First-principles data

## Rb2BaP4O12 (space group I-4, #82)
DFT (r2SCAN) results
elastic constant (C16): -2.8 GPa

## MoSeS on MoSe2
HSE06 with r2SCAN's spin-orbit shift results
calculated lower sheet's gap: 1.79 eV
calculated upper sheet's gap: 1.94 eV

## Cu3TaS3Te (space group R3m, #160)
DFT (r2SCAN) results
lowest optical phonon at the zone centre (negative if imaginary): 79.47 cm⁻¹

## Pnnm RuSb2(010) on Pnma Ca3AsN(110)
r2SCAN+rVV10 results
work of separation: 0.97 J/m²
shortest distance across: 2.57 Å
interface dipole: 2.47 eV

## DyRu4B4 (space group I41/acd)
DFT (r2SCAN) results
interband ε2 (3 eV): 18
interband ε2 (5 eV): 8.8

## KAu(NO3)4 (space group P21/c, #14)
DFT (r2SCAN) results
vibrational free energy (50 K): 99 meV/atom
vibrational free energy (100 K): 96 meV/atom
vibrational free energy (200 K): 81 meV/atom
vibrational free energy (298 K): 61 meV/atom
vibrational free energy (600 K): -33 meV/atom
vibrational free energy (1000 K): -206 meV/atom

## La3Zn8Al3 (space group Immm, #71)
DFT (r2SCAN) results
resistivity times mean free path along worst axis: 25.1 ×10⁻¹⁶ Ω m²

## Mn2Sb2O7 (space group C2/m, #12)
r2SCAN+U results
shear modulus: 30 GPa
Young's modulus: 81 GPa

## W4Mo5Cr (space group P4/mmm, #123)
DFT (r2SCAN) results
nearest neighbours (Mo–Cr): 2.66 Å
nearest neighbours (W–Mo): 2.72 Å

## TlPaOBr4 (space group C2/m, #12)
r2SCAN+rVV10 results
formation energy: -1.92 eV per atom

## (100)-oriented KNH2SO3 surface (space group Pbcm, #57), outermost layer O, subsurface S
DFT (r2SCAN) results
calculated gap at face: 5.38 eV

## C14H11CsO4 (space group C2/c, #15)
hybrid DFT (HSE06) results
calculated band gap: 4.77 eV